Computed values

Q: What does DFT-r2SCAN give for monoclinic Bi$_2$W$_3$O$_{10}$(TeO$_3$)$_2$ (C2/c)?
A: The volume of the conventional unit cell is 1281 Å³ and the number of formula units Z is 4.